Calculated properties

compound, symmetry, method, remark, mean electron effective mass [electron masses]
CsNaCdS₂, I4̄m2, DFT-LDA, -, 0.23
La₃ScO₆, R3̄, r2SCAN meta-GGA, -, 0.88
BaSiAs₂, I4̄2d, r²SCAN+rVV10, -, 0.45
C₇H₉NO₆S, P1̄, r²SCAN+rVV10, -, 3.60
Sr₆Si₂NBr, Fm3̄m, r²SCAN+rVV10, -, 0.18
KLiWO₄, Cc, r2SCAN meta-GGA, -, 1.20
Cs₄FeSbCl₁₂, P4/mmm, r²SCAN+U+rVV10, -, 1.60
Al8P7As, Fmm2, DFT (PBEsol), -, 0.31
malayaite (CaSnSiO₅), -, r2SCAN meta-GGA, -, 0.45
Zn₄TaPN₆, Cm, mBJ, -, 1.05
Ca₂MgBiSb, Cmc2₁, r²SCAN+rVV10, -, 0.32
W₂MoS₆, P3m1, r²SCAN+rVV10, -, 0.72
SnMoS₄, Cm, r²SCAN+rVV10, doubtful: the gap is so narrow that the bands may be inverted, 0.54
K₂NaUBr₈, P2/m, r²SCAN+U, -, 11.00
NaK₂TlBr₄, Cmmm, DFT-LDA, doubtful, 0.44
SrCoTaO₅, C2/c, r²SCAN+U, -, 16.00